DFT results

With r²SCAN+rVV10 and r²SCAN, we obtain for Zn3In2Te6 (#146) (remark: signs depend on the cell's orientation) a piezoelectric modulus e11 of 0.11 C/m2, a piezoelectric modulus e14 of 0.01 C/m2, a piezoelectric modulus e15 of -0.09 C/m2, a piezoelectric modulus e22 of 0.00 C/m2, a piezoelectric modulus e31 of -0.05 C/m2 and a piezoelectric modulus e33 of 0.02 C/m2. Calculations on NaGdCoWO6 (#4) with r²SCAN+U and HSE06 (remark: signs depend on the cell's orientation) yield a piezoelectric modulus e14 of 0.07 C/m2, a piezoelectric modulus e16 of 0.12 C/m2, a piezoelectric modulus e21 of 0.65 C/m2, a piezoelectric modulus e22 of 0.61 C/m2, a piezoelectric modulus e23 of 0.49 C/m2 and a piezoelectric modulus e25 of -0.16 C/m2. With r²SCAN+rVV10 and r²SCAN, we obtain for ordered Cd0.5Zn0.5Se (#122) (remark: signs depend on the cell's orientation) a piezoelectric modulus e14 of 0.16 C/m2 and a piezoelectric modulus e36 of 0.16 C/m2. Calculations on La3Y13O24 (P1) with r²SCAN (remark: signs depend on the cell's orientation) yield a piezoelectric modulus e31 of -0.05 C/m2, a piezoelectric modulus e32 of -0.07 C/m2, a piezoelectric modulus e33 of -0.14 C/m2, a piezoelectric modulus e34 of 0.01 C/m2, a piezoelectric modulus e35 of 0.01 C/m2 and a piezoelectric modulus e36 of -0.02 C/m2. With r²SCAN, we obtain for Ca2ScGaS5 (#36) (remark: signs depend on the cell's orientation) a piezoelectric modulus e15 of 0.29 C/m2, a piezoelectric modulus e24 of 0.05 C/m2, a piezoelectric modulus e31 of 0.34 C/m2, a piezoelectric modulus e32 of 0.23 C/m2 and a piezoelectric modulus e33 of 0.51 C/m2. With r²SCAN, we obtain for Lu4Zr3O12 (#1) (remark: signs depend on the cell's orientation) a piezoelectric modulus e11 of -0.03 C/m2, a piezoelectric modulus e12 of 0.02 C/m2, a piezoelectric modulus e13 of -0.08 C/m2, a piezoelectric modulus e14 of 0.00 C/m2, a piezoelectric modulus e15 of 0.11 C/m2 and a piezoelectric modulus e16 of 0.02 C/m2. Calculations on ZnIn2Se4 (#111) with r²SCAN+rVV10 and r²SCAN (remark: signs depend on the cell's orientation) yield a piezoelectric modulus e14 of 0.25 C/m2 and a piezoelectric modulus e36 of 0.23 C/m2. With r²SCAN, we obtain for Ag2AlAsS4 (#1) (remark: signs depend on the cell's orientation) a piezoelectric modulus e21 of -0.02 C/m2, a piezoelectric modulus e22 of 0.07 C/m2, a piezoelectric modulus e23 of 0.00 C/m2, a piezoelectric modulus e24 of 0.04 C/m2, a piezoelectric modulus e25 of 0.05 C/m2 and a piezoelectric modulus e26 of 0.25 C/m2. Calculations on BaCrSeO6 (#5) with r²SCAN and HSE06 (remark: signs depend on the cell's orientation) yield a piezoelectric modulus e34 of 0.06 C/m2 and a piezoelectric modulus e36 of 0.05 C/m2. Calculations on wurtzite CdS (#186) with r²SCAN+rVV10 and r²SCAN (remark: signs depend on the cell's orientation) yield a piezoelectric modulus e15 of -0.22 C/m2, a piezoelectric modulus e31 of -0.27 C/m2 and a piezoelectric modulus e33 of 0.50 C/m2. In experiments on it, the piezoelectric coefficient e15 is -0.21 C/m² (298 K), the piezoelectric coefficient e31 is -0.24 C/m² (hexagonal, class 6mm) and the piezoelectric coefficient e33 is 0.44 C/m² (298 K). Calculations on Au2GeS3 (#36) with r²SCAN+rVV10 and r²SCAN (remark: signs depend on the cell's orientation) yield a piezoelectric modulus e15 of 0.03 C/m2, a piezoelectric modulus e24 of -0.08 C/m2, a piezoelectric modulus e31 of 0.04 C/m2, a piezoelectric modulus e32 of 0.00 C/m2 and a piezoelectric modulus e33 of 0.10 C/m2. Calculations on MgMoTeO6 (#18) with r²SCAN+rVV10 and r²SCAN (remark: signs depend on the cell's orientation) yield a piezoelectric modulus e14 of 0.02 C/m2, a piezoelectric modulus e25 of -0.12 C/m2 and a piezoelectric modulus e36 of -0.04 C/m2. Calculations on Rb2LiVO4 (#36) with r²SCAN (remark: signs depend on the cell's orientation) yield a piezoelectric modulus e15 of -0.02 C/m2, a piezoelectric modulus e24 of 0.00 C/m2, a piezoelectric modulus e31 of 0.00 C/m2, a piezoelectric modulus e32 of -0.01 C/m2 and a piezoelectric modulus e33 of 0.12 C/m2. Calculations on Sc4Zr3O12 (P1) with r²SCAN (remark: signs depend on the cell's orientation) yield a piezoelectric modulus e31 of 0.05 C/m2, a piezoelectric modulus e32 of 0.08 C/m2, a piezoelectric modulus e33 of 0.09 C/m2, a piezoelectric modulus e34 of 0.00 C/m2, a piezoelectric modulus e35 of -0.04 C/m2 and a piezoelectric modulus e36 of 0.01 C/m2. Calculations on SrAg2SnSe2S2 (#5) with r²SCAN+rVV10 and r²SCAN (remark: signs depend on the cell's orientation) yield a piezoelectric modulus e14 of -0.15 C/m2, a piezoelectric modulus e16 of 0.13 C/m2, a piezoelectric modulus e21 of 0.07 C/m2, a piezoelectric modulus e22 of 0.19 C/m2, a piezoelectric modulus e23 of 0.21 C/m2 and a piezoelectric modulus e25 of -0.33 C/m2. Calculations on MgIn2Te4 (#82) with r²SCAN+rVV10 and r²SCAN (remark: signs depend on the cell's orientation) yield a piezoelectric modulus e14 of 0.14 C/m2, a piezoelectric modulus e15 of 0.04 C/m2, a piezoelectric modulus e31 of 0.02 C/m2 and a piezoelectric modulus e36 of 0.15 C/m2. With r²SCAN and HSE06, we obtain for Na3Eu(CO3)3 (#40) (remark: signs depend on the cell's orientation) a piezoelectric modulus e15 of -0.10 C/m2, a piezoelectric modulus e24 of -0.20 C/m2, a piezoelectric modulus e31 of -0.19 C/m2, a piezoelectric modulus e32 of -0.28 C/m2 and a piezoelectric modulus e33 of 0.05 C/m2. Calculations on GeAsP (C2) with r²SCAN+rVV10 and r²SCAN (remark: signs depend on the cell's orientation) yield a piezoelectric modulus e14 of 0.01 C/m2, a piezoelectric modulus e16 of 0.03 C/m2, a piezoelectric modulus e21 of 0.03 C/m2, a piezoelectric modulus e22 of -0.11 C/m2, a piezoelectric modulus e23 of 0.01 C/m2 and a piezoelectric modulus e25 of -0.01 C/m2. With r²SCAN, we obtain for ordered Ga0.875Al0.125As (#216) (remark: signs depend on the cell's orientation) a piezoelectric modulus e14 of 0.22 C/m2. Calculations on Sr2TaN3 (#36) with r²SCAN (remark: signs depend on the cell's orientation) yield a piezoelectric modulus e15 of 0.20 C/m2, a piezoelectric modulus e24 of 0.12 C/m2, a piezoelectric modulus e31 of 0.44 C/m2, a piezoelectric modulus e32 of 0.50 C/m2 and a piezoelectric modulus e33 of -1.06 C/m2. Calculations on CuGaTeSe (#9) with r²SCAN+rVV10 and r²SCAN (remark: signs depend on the cell's orientation) yield a piezoelectric modulus e11 of -0.04 C/m2, a piezoelectric modulus e12 of 0.00 C/m2, a piezoelectric modulus e13 of -0.02 C/m2, a piezoelectric modulus e15 of 0.06 C/m2, a piezoelectric modulus e24 of -0.06 C/m2 and a piezoelectric modulus e26 of 0.02 C/m2. Calculations on cristobalite-type BAsO4 with r²SCAN (remark: signs depend on the cell's orientation) yield a piezoelectric modulus e14 of 0.08 C/m2, a piezoelectric modulus e15 of 0.17 C/m2, a piezoelectric modulus e31 of 0.41 C/m2 and a piezoelectric modulus e36 of 0.42 C/m2. Calculations on YWN3 (#26) with r²SCAN (remark: signs depend on the cell's orientation) yield a piezoelectric modulus e15 of 1.15 C/m2, a piezoelectric modulus e24 of 0.67 C/m2, a piezoelectric modulus e31 of 0.64 C/m2, a piezoelectric modulus e32 of 0.13 C/m2 and a piezoelectric modulus e33 of 3.41 C/m2. Calculations on CaCo3(CO3)4 (#1) with r²SCAN+U and HSE06 (remark: signs depend on the cell's orientation) yield a piezoelectric modulus e11 of -0.11 C/m2, a piezoelectric modulus e12 of 0.02 C/m2, a piezoelectric modulus e13 of -0.05 C/m2, a piezoelectric modulus e14 of 0.00 C/m2, a piezoelectric modulus e15 of 0.22 C/m2 and a piezoelectric modulus e16 of -0.24 C/m2.